Simulation summary

Task: estimate the r²SCAN result for the Sn 3d core level of Sr2SnO4 (P42/ncm) (reference: white tin, in space group 141).
Answer: VBM-referenced binding energy (BE) 484.09 eV, XPS chemical shift -0.81 eV, initial-state shift -2.65 eV and final-state contribution to the core-level shift 1.84 eV

Task: estimate the r²SCAN result for Al 2p core-level photoemission in SmAlO₃ (samarium aluminate) (Pnma, #62) (reference: aluminium, in space group 225).
Answer: VBM-referenced binding energy (BE) 71.67 eV, XPS chemical shift -1.03 eV, initial-state shift -3.22 eV and final-state contribution to the core-level shift 2.19 eV